## monoclinic Nb₄Hf (C2/m)
r2SCAN results
mean distance d_avg of the 14 nearest atoms from the Hf site: 3.098 Å